Computed values

Crystal & Symmetry & Method & Result \\
\hline
RuPt & P4/nmm & vdW-DF-cx & unit-cell volume 57.21 Å³; number of formula units Z 2 \\
NbHf2SiC4 & P3m1 & DFT-r2SCAN & unit-cell volume (8 atoms) 112.3 Å³; volume per atom 14.03 Å³ \\